Simulation summary

Q: What does HSE06 give for the V_N defect in chalcopyrite CaGeN₂ (remark: further charges may be stable; The perfect crystal gains by a distortion that a defect or a carrier set off in another calculation, so it is probably unstable at 0 K, and these numbers are for the undistorted form)?
A: The E(+3/+1) - E_VBM is 0.49 eV, the E_CBM - E(+3/+1) is 3.54 eV, the E(+1/0) - E_VBM is 2.39 eV, the E_CBM - E(+1/0) is 1.64 eV, the E(0/-1) - E_VBM is 2.44 eV and the E_CBM - E(0/-1) is 1.59 eV.